Calculated properties

compound & symmetry & system & theory & remark & formation energy with Fermi level in mid gap [eV] \\
\hline
AlScTeO6 & P-31c, no. 163 & Te vacancy defect, in the growth that favours it most & r²SCAN with HSE06 band edges & further charges may be stable & 9.86 \\
orthorhombic SrSnO3 & Pnma & interstitial H, in the growth that favours it most & r²SCAN with HSE06 band edges & - & 0.15 \\
Bi2GeO5 & Cmc21, no. 36 & O vacancy defect, site 8b at 0.25 0.01 0.72, in the growth that favours it most & r²SCAN with HSE06 band edges & further charges may be stable & 0.25 \\
defect chalcopyrite Ga2ZnS4 & I-4, no. 82 & Ga vacancy defect, site 2b at 0 0 0.5, in the growth that favours it most & r²SCAN with HSE06 band edges & further charges may be stable & 2.73 \\